Simulation summary

ScMg2TiCu4 (space group P4/mmm) by r2SCAN => stiffness matrix element C$_{11}$ 184 GPa, stiffness matrix element C$_{12}$ 33.5 GPa, stiffness matrix element C$_{13}$ 75.4 GPa, stiffness matrix element C$_{33}$ 145 GPa, stiffness matrix element C$_{44}$ 65.8 GPa, stiffness matrix element C$_{66}$ 27.4 GPa